Compound & Symmetry & Method & Result \\
\hline
Ga$_{3}$Co & #136 & DFT (PBE) & volume of the conventional unit cell 255.3 Å³; number of formula units Z 4 \\
Ga$_{2}$In$_{2}$P$_{3}$As & #35 & r2SCAN+rVV10 & cell volume V 372.5 Å³; number of formula units Z 2; volume per atom 23.28 Å³ \\
Ga$_{3}$Co$_{4}$Ge & #123 & DFT (PBEsol) & unit-cell volume (8 atoms) 92.63 Å³; volume per atom 11.58 Å³ \\
UYSi & #129 & r2SCAN meta-GGA & volume of the unit cell 134.9 Å³; number of formula units Z 2; volume per atom 22.48 Å³ \\
Ni2MnIn & Fm-3m & r2SCAN meta-GGA & unit cell volume (16 atoms) 219.2 Å³ \\
HfLa & #221 & HSEsol & volume of the unit cell 55.08 Å³; number of formula units Z 1 \\
IrCa$_{3}$O$_{6}$ & #148 & r2SCAN meta-GGA & conventional cell volume (hexagonal axes, Z = 6) 828.6 Å³ \\
Ag$_{5}$MgCa$_{6}$ & #10 & r2SCAN meta-GGA & unit-cell volume (12 atoms) 311.0 Å³ \\